First-principles data

| Crystal | Theory | Remark | Calculated slab energy gap (Ec − Ev) [eV] |
|---|---|---|---|
| amorphous SiO₂/largely crystalline HfO₂ stack with an In–Ti oxide layer, 75% In and 25% Ti | r2SCAN with HSE06's opening | a learned potential made the glass | 4.127 |